First-principles data

DFT-r2SCAN predicts that Na₄Mn₃TaS₈ [No. 166] has a Mn-3d N(EF) per eV per Mn atom of 0.54, a Ta-5d N(EF) per eV per Ta atom of 0.27 and a S-3p N(EF) per eV per S atom of 0.40.
DFT-r2SCAN gives YbPtSn [No. 189] an Yb-5d N(EF) per eV per Yb atom of 0.53, an Yb-4f N(EF) per eV per Yb atom of 1.63, a Pt-5d N(EF) per eV per Pt atom of 0.26, a Sn-5s N(EF) per eV per Sn atom of 0.026 and a Sn-5p N(EF) per eV per Sn atom of 0.69.
DFT-r2SCAN gives Sc₃TiCo₂ [No. 63] a Sc-3d N(EF) per eV per Sc atom of 0.60, a Ti-3d N(EF) per eV per Ti atom of 0.74 and a Co-3d N(EF) per eV per Co atom of 0.32.
DFT-r2SCAN gives Y₃Au₇Ge₄ [No. 12] an Y-4d N(EF) per eV per Y atom of 0.44, an Au-5d N(EF) per eV per Au atom of 0.072, a Ge-4s N(EF) per eV per Ge atom of 0.027 and a Ge-4p N(EF) per eV per Ge atom of 0.25.
DFT-r2SCAN predicts that YCo₂B₂ [No. 15] has an Y-4d N(EF) per eV per Y atom of 0.18, a Co-3d N(EF) per eV per Co atom of 0.35 and a B-2p N(EF) per eV per B atom of 0.11.
DFT-r2SCAN predicts that Sc₄Ge₂Sb [No. 122] has a Sc-3d N(EF) per eV per Sc atom of 0.96, a Ge-4s N(EF) per eV per Ge atom of 0.004, a Ge-4p N(EF) per eV per Ge atom of 0.064, a Sb-5s N(EF) per eV per Sb atom of 0.004 and a Sb-5p N(EF) per eV per Sb atom of 0.059.
DFT-r2SCAN gives La₂Mg₂Ru [No. 139] a La-5d N(EF) per eV per La atom of 0.85, a La-4f N(EF) per eV per La atom of 0.10 and a Ru-4d N(EF) per eV per Ru atom of 0.49.
DFT-r2SCAN predicts that Mg2Rh5ZnSi2 [P4/mbm] has a Rh-4d N(EF) per eV per Rh atom of 0.35, a Zn-3d N(EF) per eV per Zn atom of 0.008 and a Si-3p N(EF) per eV per Si atom of 0.21.